SevenNet-0 (machine-learned potential) predicts that Fe2PtNi in Pmmm, #47 has a cell volume V (Z = 1) of 49.11 Å³.